formula & symmetry & theory & result \\
\hline
Ga$_3$ZnLu & I4mm, No. 107 & HSE06 & unit-cell volume 184.7 Å³; number of formula units Z 2 \\
CaRh2Al2 & P4/mbm & PET-MAD-S 1.6 (machine-learned potential) & unit-cell volume 160.9 Å³; number of atoms in the cell 10 \\
CoZr$_2$As$_4$ & P-4m2, No. 115 & HSE06 & unit-cell volume (7 atoms) 123.6 Å³ \\
Ni$_4$CuO$_5$ & I4/m, No. 87 & r²SCAN+U & unit-cell volume 184.4 Å³; number of formula units Z 2 \\